Computed values

r2SCAN run on LaAuSn2 (P21/m) finished: La 5d orbital occupancy per atom = 2.1, normalized first moment of the occupied La 5d projected density of states about E_F = -2.76 eV, La 4f orbital occupancy per atom = 0.2, normalized first moment of the occupied La 4f projected density of states about E_F = -1.85 eV, Au 5d orbital occupancy per atom = 9.6, normalized first moment of the occupied Au 5d projected density of states about E_F = -5.36 eV
r2SCAN+rVV10 run on Mo2WTe2Se4 (P3m1, trigonal) finished: W 5d orbital occupancy per atom = 5.0, occupied W 5d band centre relative to the VBM = -3.33 eV, Mo 4d orbital occupancy per atom = 5.4, occupied Mo 4d band centre relative to the VBM = -2.76 eV, Te 5s orbital occupancy per atom = 1.8, occupied Te 5s band centre relative to the VBM = -11.32 eV
r2SCAN run on ScLa2Ge2 (P4/mbm, tetragonal) finished: Ge 4s orbital occupancy per atom = 1.4, normalized first moment of the occupied Ge 4s projected density of states about E_F = -8.18 eV, Ge 4p orbital occupancy per atom = 3.0, normalized first moment of the occupied Ge 4p projected density of states about E_F = -2.10 eV
r2SCAN run on Nd2GeO5 (P2_1/c, monoclinic) finished: O 2p orbital occupancy per atom = 4.9, occupied O 2p band centre relative to the VBM = -1.74 eV
r2SCAN+rVV10 run on Bi2PdBa2 (C2/m, monoclinic) finished: Ba 5p orbital occupancy per atom = 6.0, normalized first moment of the occupied Ba 5p projected density of states about E_F = -14.06 eV, Pd 4d orbital occupancy per atom = 9.5, normalized first moment of the occupied Pd 4d projected density of states about E_F = -2.58 eV, Bi 6s orbital occupancy per atom = 1.8, normalized first moment of the occupied Bi 6s projected density of states about E_F = -10.74 eV
r2SCAN run on LiEr2(SO4)2F3 (Pbcn) finished: F 2p orbital occupancy per atom = 5.6, occupied F 2p band centre relative to the VBM = -3.33 eV
r2SCAN run on Al5Pt3La2 (Ibam, orthorhombic) finished: La 5d orbital occupancy per atom = 2.2, normalized first moment of the occupied La 5d projected density of states about E_F = -2.50 eV, La 4f orbital occupancy per atom = 0.2, normalized first moment of the occupied La 4f projected density of states about E_F = -1.98 eV, Pt 5d orbital occupancy per atom = 9.0, normalized first moment of the occupied Pt 5d projected density of states about E_F = -3.89 eV
r2SCAN+U run on PuLiKO3 (P2_1/m, monoclinic) finished: O 2p orbital occupancy per atom = 4.9, occupied O 2p band centre relative to the VBM = -2.90 eV
r2SCAN run on AmB4O8 (C2/c, monoclinic) finished: O 2p orbital occupancy per atom = 4.8, occupied O 2p band centre relative to the VBM = -3.69 eV
r2SCAN run on CuYbPbSe3 (Pnma, orthorhombic) finished: Pb 6s orbital occupancy per atom = 1.9, normalized first moment of the occupied Pb 6s projected density of states about E_F = -7.52 eV, Pb 6p orbital occupancy per atom = 1.4, Yb 5d orbital occupancy per atom = 2.0, Yb 4f orbital occupancy per atom = 13.4, normalized first moment of the occupied Yb 4f projected density of states about E_F = -1.20 eV
r2SCAN run on Al2MnV3 (P4mm, tetragonal) finished: V 3d orbital occupancy per atom = 4.0, normalized first moment of the occupied V 3d projected density of states about E_F = -1.48 eV, Mn 3d orbital occupancy per atom = 5.7, normalized first moment of the occupied Mn 3d projected density of states about E_F = -2.65 eV, Al 3p orbital occupancy per atom = 2.5, normalized first moment of the occupied Al 3p projected density of states about E_F = -3.01 eV
r2SCAN+rVV10 run on GeSbP (Pm) finished: Ge 4s orbital occupancy per atom = 1.4, occupied Ge 4s band centre relative to the VBM = -9.56 eV, Ge 4p orbital occupancy per atom = 2.5, Sb 5s orbital occupancy per atom = 1.8, occupied Sb 5s band centre relative to the VBM = -8.88 eV, Sb 5p orbital occupancy per atom = 3.1
r2SCAN run on SrHfO3 (R-3c) finished: Hf 5d orbital occupancy per atom = 1.8, occupied Hf 5d band centre relative to the VBM = -2.72 eV, O 2p orbital occupancy per atom = 5.1, occupied O 2p band centre relative to the VBM = -1.67 eV
r2SCAN run on Pt2Pd6Nb (C2/m, monoclinic) finished: Nb 4d orbital occupancy per atom = 3.9, normalized first moment of the occupied Nb 4d projected density of states about E_F = -3.46 eV, Pd 4d orbital occupancy per atom = 9.3, normalized first moment of the occupied Pd 4d projected density of states about E_F = -2.84 eV, Pt 5d orbital occupancy per atom = 8.9, normalized first moment of the occupied Pt 5d projected density of states about E_F = -3.30 eV
r2SCAN run on Zr8Co2Rh (C2/m) finished: Zr 4d orbital occupancy per atom = 3.1, normalized first moment of the occupied Zr 4d projected density of states about E_F = -1.94 eV, Co 3d orbital occupancy per atom = 7.9, normalized first moment of the occupied Co 3d projected density of states about E_F = -2.07 eV, Rh 4d orbital occupancy per atom = 8.3, normalized first moment of the occupied Rh 4d projected density of states about E_F = -3.26 eV
r2SCAN+rVV10 run on C10H4Cl6N2 (C2/c, monoclinic) finished: Cl 3p orbital occupancy per atom = 5.0, occupied Cl 3p band centre relative to the VBM = -2.49 eV
r2SCAN run on AlRu4Hf2Sc (R-3m, rhombohedral) finished: Al 3p orbital occupancy per atom = 2.1, normalized first moment of the occupied Al 3p projected density of states about E_F = -3.33 eV
r2SCAN run on LaBS3 (C2/m, monoclinic) finished: La 5d orbital occupancy per atom = 1.6, La 4f orbital occupancy per atom = 0.2, occupied La 4f band centre relative to the VBM = -1.51 eV, B 2p orbital occupancy per atom = 2.3, S 3p orbital occupancy per atom = 4.5, occupied S 3p band centre relative to the VBM = -2.61 eV
r2SCAN+rVV10 run on NpYNa2Te4 (P2/m, monoclinic) finished: Te 5p orbital occupancy per atom = 4.8, occupied Te 5p band centre relative to the VBM = -2.24 eV
r2SCAN+U run on NiFe3V2P6O24 (P1, triclinic) finished: P 3p orbital occupancy per atom = 1.0, occupied P 3p band centre relative to the VBM = -5.67 eV, O 2p orbital occupancy per atom = 5.1, occupied O 2p band centre relative to the VBM = -3.49 eV
r2SCAN run on AgCaAsO4 (Cmcm, orthorhombic) finished: Ag 4d orbital occupancy per atom = 9.9, occupied Ag 4d band centre relative to the VBM = -1.74 eV, As 4s orbital occupancy per atom = 0.5, occupied As 4s band centre relative to the VBM = -9.18 eV, As 4p orbital occupancy per atom = 1.2, occupied As 4p band centre relative to the VBM = -5.72 eV
r2SCAN run on Ni2WSi3 (Pmc2_1, orthorhombic) finished: W 5d orbital occupancy per atom = 5.4, normalized first moment of the occupied W 5d projected density of states about E_F = -3.05 eV, Ni 3d orbital occupancy per atom = 8.9, normalized first moment of the occupied Ni 3d projected density of states about E_F = -2.78 eV, Si 3p orbital occupancy per atom = 2.8, normalized first moment of the occupied Si 3p projected density of states about E_F = -4.36 eV
r2SCAN run on ScPt2O6 (P-31m, trigonal) finished: Pt 5d orbital occupancy per atom = 7.5, normalized first moment of the occupied Pt 5d projected density of states about E_F = -4.20 eV, Sc 3d orbital occupancy per atom = 1.1, normalized first moment of the occupied Sc 3d projected density of states about E_F = -3.62 eV, O 2p orbital occupancy per atom = 4.9, normalized first moment of the occupied O 2p projected density of states about E_F = -3.71 eV
r2SCAN run on Sc2Ti4Ge3N3 (C2/c) finished: Ge 4p orbital occupancy per atom = 2.9, normalized first moment of the occupied Ge 4p projected density of states about E_F = -3.40 eV, N 2p orbital occupancy per atom = 4.1, normalized first moment of the occupied N 2p projected density of states about E_F = -5.29 eV